Calculated properties

Task: estimate the r2SCAN+rVV10 result for a F-43m BP(110)/P2_1/c Bi2O3(11-1) junction.
Answer: work of separation 0.886 J/m², shortest distance across 1.42 Å and interface dipole 1.70 eV

Task: estimate the r2SCAN+rVV10 result for Pm-3m TiRu(110) on Im-3m Mo(110).
Answer: work of separation 6.07 J/m², shortest distance across 2.69 Å and contact potential -0.151 eV

Task: estimate the r2SCAN+rVV10 result for an I4/mmm Pt2Si(112)/Fm-3m Co2MnAl(110) junction.
Answer: work of separation 4.61 J/m², shortest distance across 2.33 Å and contact potential 0.53 eV

Task: estimate the r2SCAN+rVV10 result for a Pbcn Mo2C(101)/P-3m1 PtTe2(0001) junction.
Answer: work of separation 2.04 J/m², shortest distance across 2.62 Å and contact potential -0.436 eV

Q: What does r2SCAN+rVV10 give for an Im-3m Na(100)/P4/mmm MnGa(001) junction?
A: The work of separation is 1.21 J/m², the shortest distance across is 2.88 Å and the contact potential is -2.12 eV.

Task: estimate the r2SCAN+rVV10 result for a P6_3/mmc MoSe2(0001)/Pbca PdSe2(001) junction.
Answer: work of separation 0.347 J/m², shortest distance across 3.36 Å and interface dipole 0.0168 eV

Task: estimate the r2SCAN+rVV10 result for the Pt(001)/LaAlO3(11−20) (rhombohedral perovskite type) interface (remark: this method failed a lab check: a work of adhesion's change between two substrates).
Answer: work of separation 1.44 J/m², work of adhesion (at most twice the metal's surface energy) 1.44 J/m² and contact angle 115 degrees

Task: estimate the r2SCAN+rVV10 result for a C2/m HgCdO2(100)/Fd-3m Si(111) junction.
Answer: work of separation 2.77 J/m², shortest distance across 1.63 Å and interface dipole 0.242 eV

Q: What does r2SCAN+rVV10 give for the Ru(0001)/Li2O(110) (antifluorite type) interface (remark: this method failed a lab check: a work of adhesion's change between two substrates)?
A: The work of separation is 1.23 J/m², the work of adhesion (at most twice the metal's surface energy) is 1.23 J/m² and the contact angle is 128 degrees.

Q: What does r2SCAN+rVV10 give for the Fe(110)/Y2SiO5(−111) (X2 oxyorthosilicate type) interface (remark: this method failed a lab check: a work of adhesion's change between two substrates)?
A: The work of separation is 1.39 J/m², the work of adhesion (at most twice the metal's surface energy) is 1.39 J/m² and the contact angle is 121 degrees.

Q: What does r2SCAN+rVV10 give for the Ir(111)/PtCoO2(11−20) (delafossite type) interface?
A: The work of separation is 2.73 J/m², the work of adhesion (at most twice the metal's surface energy) is 2.73 J/m², the contact angle is 93 degrees and the spacing is 2.13 Å.

Q: What does r2SCAN+rVV10 give for a Fm-3m SrF2(110)/F-43m VFeSb(110) junction?
A: The work of separation is 0.823 J/m², the shortest distance across is 1.99 Å and the interface dipole is -2.04 eV.

Q: What does r2SCAN+rVV10 give for the Bi(0001)/CaMoO4(001) (scheelite type) interface (remark: this method failed a lab check: a work of adhesion's change between two substrates)?
A: The work of separation is 0.28 J/m², the work of adhesion (at most twice the metal's surface energy) is 0.28 J/m² and the contact angle is 96 degrees.

Task: estimate the r2SCAN+rVV10 result for the Ca(111)/B-terminated HfB2(0001) (aluminium diboride type) interface.
Answer: work of separation 3.67 J/m², work of adhesion (at most twice the metal's surface energy) 1.12 J/m², contact angle 0 degrees and spacing 1.99 Å

Q: What does r2SCAN+rVV10 give for a Pnma MgB4(100)/P6_3mc CdSe(10-10) junction?
A: The work of separation is 0.964 J/m² and the shortest distance across is 2.52 Å.

Task: estimate the r2SCAN+rVV10 result for Fdd2 PtF4(010) on C2/m Ga2O3(100).
Answer: work of separation 0.27 J/m², shortest distance across 2.02 Å and interface dipole 2.14 eV

Task: estimate the r2SCAN+rVV10 result for a R-3c PrAlO3(11-20)/I-42d CuInS2(110) junction, coincidence cell 2.
Answer: work of separation 1.39 J/m², shortest distance across 2.19 Å and interface dipole -0.750 eV

Task: estimate the r2SCAN+rVV10 result for a Fm-3m Al(111)/P-3m1 HfSe2(0001) junction (remark: this method failed a lab check: work of separation).
Answer: work of separation 0.45 J/m²

Q: What does r2SCAN+rVV10 give for F-43m CdSe(111)A on R-3m Sb2Te3(0001)?
A: The work of separation is 0.360 J/m², the shortest distance across is 3.20 Å and the interface dipole is 0.419 eV.

Q: What does r2SCAN+rVV10 give for P63/mmc BN(0001) on P42/mnm FeF2(110)?
A: The work of separation is 0.32 J/m², the shortest distance across is 2.52 Å and the interface dipole is -0.29 eV.

Task: estimate the r2SCAN+rVV10 result for Fm-3m TaN(100) on Cmcm ScSi(111).
Answer: work of separation 2.45 J/m², shortest distance across 2.17 Å and contact potential -1.26 eV

Task: estimate the r2SCAN+rVV10 result for Aem2 Bi2TeO5(100) on R-3m Ba2NF(10-14).
Answer: work of separation 1.22 J/m², shortest distance across 1.94 Å and interface dipole 1.98 eV

Q: What does r2SCAN+rVV10 give for a Fdd2 PdF4(010)/P6_3mc BeO(10-10) junction?
A: The work of separation is 1.36 J/m², the shortest distance across is 1.63 Å and the interface dipole is 3.06 eV.

Task: estimate the r2SCAN+rVV10 result for a Fm-3m TiC(100)/Fm-3m LaTe(100) junction.
Answer: work of separation 1.37 J/m², shortest distance across 2.58 Å and contact potential 1.71 eV

Task: estimate the r2SCAN+rVV10 result for an Ibam SiS2(010)/Fd-3m Ge(100) junction.
Answer: work of separation 0.280 J/m², shortest distance across 3.17 Å and interface dipole -0.359 eV

Task: estimate the r2SCAN+rVV10 result for an I4/mmm SnF4(001)/Fm-3m PbTe(100) junction.
Answer: work of separation 0.260 J/m², shortest distance across 2.91 Å and interface dipole 2.04 eV

Task: estimate the r2SCAN+rVV10 result for a P-1 Nb2Se9(001)/F-43m BeSe(100) junction.
Answer: work of separation 0.282 J/m², shortest distance across 2.19 Å and interface dipole -0.540 eV

Task: estimate the r2SCAN+rVV10 result for a F-43m AlP(110)/P4_2/mnm ZnF2(110) junction.
Answer: work of separation 1.54 J/m², shortest distance across 1.73 Å and interface dipole -0.38 eV

Task: estimate the r2SCAN+rVV10 result for a P-3m1 Ni2In3(10-10)/P-3m1 Ta2C(10-10) junction.
Answer: work of separation 3.97 J/m², shortest distance across 1.98 Å and contact potential 0.479 eV

Task: estimate the r2SCAN+rVV10 result for a P4/mbm Hf3Si2(111)/R-3m RbTbS2(10-11) junction (remark: this method failed a lab check: work of separation).
Answer: work of separation 1.38 J/m²

Q: What does r2SCAN+rVV10 give for a F-43m InSb(111)A/Fddd RuAl2(001) junction?
A: The work of separation is 1.91 J/m² and the shortest distance across is 2.62 Å.

Q: What does r2SCAN+rVV10 give for a R-3c FeBO3(0001)/P6_3/mmc BN(0001) junction?
A: The work of separation is 0.29 J/m², the shortest distance across is 2.90 Å and the interface dipole is 0.34 eV.